{"formula": "vulcanite CuTe", "sg": "Pmmn", "xc": "r2SCAN+rVV10", "stiffness coefficient c44 [GPa]": 17.8, "stiffness coefficient c55 [GPa]": 11.1, "stiffness coefficient c66 [GPa]": 23.1}
{"formula": "Mg2FeAsO6", "sg": "R3", "xc": "HSE06 hybrid DFT", "calculated minimum direct band gap [eV]": 3.78}
{"formula": "Cs5CoO2Te", "sg": "P4/mmm, No. 123", "xc": "r2SCAN+rVV10", "density-of-states mass of conduction electrons [m0]": 1.0, "effective density of states for electrons at T = 300 K [cm⁻³]": 2.5e+19, "energy difference from the first conduction band to the next with the same spin [eV]": 0.14, "hole effective mass [m0]": 20, "density of states effective mass of holes [m0]": 9.7, "N_v at 300 K [cm⁻³]": 7.6e+20}
{"formula": "Pb2CdS2Se", "sg": "Imm2", "case": "+0.75% shear strain between [001] and [100]", "xc": "TASK", "remark": "doubtful", "average electron effective mass [m0]": 0.26}
{"formula": "Ba2LaPt4Sn3", "sg": "P-4m2, No. 115", "xc": "r2SCAN meta-GGA", "resistivity–mean free path product along the worst axis [×10⁻¹⁶ Ω m²]": 58.4}
{"formula": "ScZrRhZn", "sg": "P4mm, No. 99", "xc": "r2SCAN meta-GGA", "remark": "metallic, and in good metals electrons carry most of the heat", "ratio of bulk to shear moduli (K/G)": 3.14, "longitudinal wave velocity [km s⁻¹]": 4.89, "v_t [km s⁻¹]": 2.31, "Debye-averaged speed of sound [km s⁻¹]": 2.60, "T_D [K]": 297, "glass limit of κ_lat [W/m-K]": 0.78}
{"formula": "a-AsSe (atomic ratio As:Se = 29:71)", "xc": "r2SCAN+rVV10", "remark": "a learned potential made the glass", "isochoric specific heat capacity from harmonic phonons at 500 K [J/(g K)]": 0.315, "isochoric specific heat capacity from harmonic phonons at 600 K [J/(g K)]": 0.317}
{"formula": "K2TlMoF6", "sg": "P21/c", "xc": "r2SCAN+U", "electron effective mass along a direction 17° from the reciprocal axis c* [m0]": 0.96, "electron effective mass along the b axis [m0]": 1.1, "effective mass m_n* for electrons 17° away from the a axis [m0]": 1.2}
{"formula": "Ga", "sg": "P6/mmm", "xc": "r2SCAN meta-GGA", "density ρ [g cm⁻³]": 5.42, "cohesive energy (E_coh) [eV per atom]": 2.68, "density of states at the Fermi energy [per eV per atom]": 0.377, "expt.": "Ga (Cmce): cohesive energy = 272 kJ/mol (sublimation enthalpy at 298 K); Ga (complex, Cmce): density = 5.91 g/cm³ (298 K)"}
{"formula": "a-Si–La–O (23.3 at.% Si, 12 at.% La and 64.7 at.% O)", "xc": "r2SCAN+rVV10", "remark": "a learned potential made the glass; this method failed its lab check; its conductivities tend to be low", "harmonic Allen-Feldman heat conductivity at 300 K [W/m-K]": 0.641, "coefficient of thermal diffusivity at 300 K [mm²/s]": 0.334}
{"formula": "Ti4TaIn3", "sg": "I4/mmm", "xc": "r2SCAN meta-GGA", "imaginary part of the interband dielectric function at 0.5 eV": 52, "imaginary part of the interband dielectric function at 0.75 eV": 40, "imaginary part of the interband dielectric function at 1 eV": 35, "imaginary part of the interband dielectric function at 1.25 eV": 36, "imaginary part of the interband dielectric function at 1.5 eV": 34, "imaginary part of the interband dielectric function at 2 eV": 27}
{"formula": "RbIrPoO6", "sg": "P312, No. 149", "xc": "r2SCAN meta-GGA", "ΔE_hull [meV per atom]": 36, "cohesive energy (E_coh) [eV per atom]": 4.01, "density ρ [g cm⁻³]": 6.03, "formation enthalpy with spin-orbit coupling [eV per atom]": -0.929}